compound	symmetry	theory	lowest singlet exciton energy (minimum HSE06 direct gap minus exciton binding energy) [eV]
Ba2YPaO6	R-3, #148	derived from HSE06 and from the Bethe-Salpeter equation (on r2SCAN's bands)	4.13